crystal  space group  system  theory  result
UCsO3Cl  P21/m, #11  -  r²SCAN shifted to the HSE06 gap + SOC  onset of direct absorption at 1 per μm 3.38 eV; theoretical onset above band gap 0.03 eV; onset of direct absorption at 10 per μm 3.81 eV; direct absorption at 589 nm 0.00 per μm; efficiency of an ideal solar cell 0.5 μm thick by direct absorption 1.5 %
MnGe2 (manganese germanide)  I4/mcm, #140  (312) facet  r²SCAN  work function 4.17 eV